TlTmSe2 in R-3m, at 600 K by r2SCAN+rVV10 → wavenumber below which modes carry 50% of the heat in a polycrystal with 100 nm grains 52 cm-1, wavenumber below which modes carry 90% of the heat in a polycrystal with 100 nm grains 148 cm-1
magnesium telluride in F-43m, +2.4% biaxial strain in the (001) plane by PBEsol on HSE06 bands + SOC → μn (directional avg., T = 300 K) 422.5 cm²/Vs, mean μe in the strained plane at 300 K 424.6 cm²/Vs, 300 K electron mobility, perpendicular to the plane of strain 418.5 cm²/Vs, isotropically averaged hole mobility (T = 300 K) 45.77 cm²/Vs, hole mobility at 300 K averaged over directions in the strained plane 38.26 cm²/Vs, hole mobility perpendicular to the strained plane at 300 K 60.78 cm²/Vs
ilmenite cobalt metatitanate, at 300 K by r2SCAN+U → frequency ω at which the normalized cumulative κL reaches 50% 78 cm-1, frequency ω at which the normalized cumulative κL reaches 90% 212 cm-1
Sc2HfIr3 in Cmmm by r²SCAN → Sc 3d partial density of states at the Fermi level per eV per Sc atom 0.24, Hf 5d partial density of states at the Fermi level per eV per Hf atom 0.25, Ir 5d partial density of states at the Fermi level per eV per Ir atom 0.22
Bi6MgO8(SO4)2 in C2 by r²SCAN → rate of change of the band gap with pressure -18.8 meV/GPa, calculated hydrostatic deformation potential of the gap (dE_g/dlnV) 0.90 eV, calculated derivative of the smallest direct gap with respect to ln V 0.59 eV, bulk modulus (K) 47.9 GPa
CH7N5O3 in P-1 by r2SCAN+rVV10 → energy above hull (E_hull) 334 meV per atom, energy of cohesion 3.88 eV atom⁻¹, ρ_calc 1.69 g/cc
MoCo3 in I4/mmm by EAM (force field) → min. optical phonon freq. at Γ (imag. as negative) 138.2 cm-1
Ta2W2O11 in R-3m, hafnium atom occupying a tantalum lattice site, 1 in 4 by r2SCAN+D3(BJ) → cell length a 5.680 Å, lattice constant c 25.38 Å, average distance from the impurity site to the 6 nearest atoms 2.050 Å, change in average atomic volume 2.077 %
Mg3AuAl3Ge2 in P-62m by r²SCAN → calculated Eg (with SOC) 0.00 eV
tantalum oxide nitride in C2/m, holes by r2SCAN + SOC → 900 K Seebeck coefficient when doped to 1e+18 carriers per cubic centimeter 800 μV K⁻¹, 900 K Seebeck coefficient when doped to 1e+19 carriers per cubic centimeter 602 μV K⁻¹, 900 K Seebeck coefficient when doped to 1e+20 carriers per cubic centimeter 403 μV K⁻¹, 900 K Seebeck coefficient when doped to 1e+21 carriers per cubic centimeter 204 μV K⁻¹
Pd9AgZn2 in P4/mmm by r²SCAN → elastic constant C11 193 GPa, elastic constant C12 149 GPa, elastic constant C13 155 GPa, elastic constant C33 193 GPa, elastic constant C44 67.4 GPa, elastic constant C66 57.3 GPa
Y3CuZn in Cmcm by r²SCAN → Y–Zn nearest-neighbor distance 3.00 Å, Y–Cu nearest-neighbor distance 3.01 Å